Crystal & Symmetry & Functional & Result \\
\hline
LiPdH & P4/mmm & DFT-r2SCAN & mean net atomic charge of Li from Bader analysis 0.86 e; mean net atomic charge of Pd from Bader analysis -0.62 e; mean net atomic charge of H from Bader analysis -0.24 e \\
rhombohedral Sr₂Mg₃Zn & R3̄m, No. 166 & DFT-r2SCAN & mean net atomic charge of Sr from Bader analysis 1.18 e; mean net atomic charge of Mg from Bader analysis -0.17 e; mean net atomic charge of Zn from Bader analysis -1.83 e \\
monoclinic C₈H₁₀O₂ & P2₁/c, No. 14 & r2SCAN+rVV10 & mean net atomic charge of C from Bader analysis 0.18 e; mean net atomic charge of H from Bader analysis 0.10 e; mean net atomic charge of O from Bader analysis -1.25 e \\
monoclinic KAg₅Cl₆ & C2/m, No. 12 & DFT-r2SCAN & mean net atomic charge of K from Bader analysis 0.84 e; mean net atomic charge of Ag from Bader analysis 0.61 e; mean net atomic charge of Cl from Bader analysis -0.65 e \\
tetragonal Ti₂AuSn & P4/mmm, No. 123 & DFT-r2SCAN & mean net atomic charge of Ti from Bader analysis 1.13 e; mean net atomic charge of Au from Bader analysis -1.70 e; mean net atomic charge of Sn from Bader analysis -0.56 e \\
stannite CuZn2GaSe4 & I-42m & DFT-r2SCAN & mean net atomic charge of Cu from Bader analysis 0.42 e; mean net atomic charge of Zn from Bader analysis 0.82 e; mean net atomic charge of Ga from Bader analysis 1.08 e; mean net atomic charge of Se from Bader analysis -0.79 e \\
tetragonal Ca₂Cu₄AgGa₃ & P4̄m2, No. 115 & DFT-r2SCAN & mean net atomic charge of Ca from Bader analysis 1.42 e; mean net atomic charge of Cu from Bader analysis -0.45 e; mean net atomic charge of Ag from Bader analysis -0.43 e; mean net atomic charge of Ga from Bader analysis -0.21 e \\
Mg3Al & Imm2 & DFT-r2SCAN & mean net atomic charge of Al from Bader analysis -2.33 e \\
LaYAu4 & C2/m & DFT-r2SCAN & mean net atomic charge of La from Bader analysis 1.65 e; mean net atomic charge of Y from Bader analysis 1.82 e; mean net atomic charge of Au from Bader analysis -0.87 e \\
TlAs4F13 & I-4 & DFT-r2SCAN & mean net atomic charge of Tl from Bader analysis 0.95 e; mean net atomic charge of As from Bader analysis 2.08 e; mean net atomic charge of F from Bader analysis -0.71 e \\
Sr3PoSe2 & P-3m1 & r2SCAN+rVV10 & mean net atomic charge of Sr from Bader analysis 1.49 e; mean net atomic charge of Po from Bader analysis -1.42 e; mean net atomic charge of Se from Bader analysis -1.52 e \\
hexagonal La₃N₂Br & P6₃/mmc, No. 194 & DFT-r2SCAN & mean net atomic charge of La from Bader analysis 1.50 e; mean net atomic charge of N from Bader analysis -1.84 e; mean net atomic charge of Br from Bader analysis -0.82 e \\
monoclinic Y₈Ag₂Ga & C2/m, No. 12 & DFT-r2SCAN & mean net atomic charge of Y from Bader analysis 1.06 e; mean net atomic charge of Ag from Bader analysis -2.82 e; mean net atomic charge of Ga from Bader analysis -2.87 e \\
Y4SiCSb & Cmcm & DFT-r2SCAN & mean net atomic charge of Y from Bader analysis 1.65 e; mean net atomic charge of Si from Bader analysis -2.28 e; mean net atomic charge of C from Bader analysis -2.29 e; mean net atomic charge of Sb from Bader analysis -2.01 e \\
Nb5Pd2 & I4/mmm & DFT-r2SCAN & mean net atomic charge of Nb from Bader analysis 0.31 e; mean net atomic charge of Pd from Bader analysis -0.78 e \\
monoclinic MgFe₂(PO₄)₂ & C2/c, No. 15 & r2SCAN+U & mean net atomic charge of Mg from Bader analysis 1.79 e; mean net atomic charge of Fe from Bader analysis 1.51 e; mean net atomic charge of P from Bader analysis 3.88 e; mean net atomic charge of O from Bader analysis -1.57 e \\
monoclinic Ti₂Nb₃Al₄ & C2/m, No. 12 & DFT-r2SCAN & mean net atomic charge of Ti from Bader analysis 0.96 e; mean net atomic charge of Nb from Bader analysis -0.31 e; mean net atomic charge of Al from Bader analysis -0.25 e \\
LaCuSnTeSe2 & Cmcm & r2SCAN+rVV10 & mean net atomic charge of La from Bader analysis 1.76 e; mean net atomic charge of Cu from Bader analysis 0.20 e; mean net atomic charge of Sn from Bader analysis 0.94 e; mean net atomic charge of Te from Bader analysis -0.86 e; mean net atomic charge of Se from Bader analysis -1.02 e \\
C18H16N4O & C2/c & r2SCAN+rVV10 & mean net atomic charge of C from Bader analysis 0.22 e; mean net atomic charge of H from Bader analysis 0.16 e; mean net atomic charge of O from Bader analysis -1.28 e; mean net atomic charge of N from Bader analysis -1.33 e \\
monoclinic Zr₂Ni₂Zn₃ & C2/m, No. 12 & DFT-r2SCAN & mean net atomic charge of Zr from Bader analysis 1.48 e; mean net atomic charge of Ni from Bader analysis -1.06 e; mean net atomic charge of Zn from Bader analysis -0.28 e \\
Y4Ge5Si2 & P2/m & DFT-r2SCAN & mean net atomic charge of Y from Bader analysis 1.62 e; mean net atomic charge of Ge from Bader analysis -0.92 e; mean net atomic charge of Si from Bader analysis -0.92 e \\
monoclinic Mo₂SbS₂ & P2₁/m, No. 11 & DFT-r2SCAN & mean net atomic charge of Mo from Bader analysis 0.93 e; mean net atomic charge of Sb from Bader analysis -0.35 e; mean net atomic charge of S from Bader analysis -0.76 e \\
Ti2TaW6 & C2/m & DFT-r2SCAN & mean net atomic charge of Ti from Bader analysis 1.22 e; mean net atomic charge of Ta from Bader analysis 0.47 e; mean net atomic charge of W from Bader analysis -0.49 e \\
cubic Cs₂LiPuAt₆ & Fm3̄m, No. 225 & r2SCAN+rVV10 & mean net atomic charge of Cs from Bader analysis 0.85 e; mean net atomic charge of Li from Bader analysis 0.90 e; mean net atomic charge of Pu from Bader analysis 1.64 e; mean net atomic charge of At from Bader analysis -0.70 e \\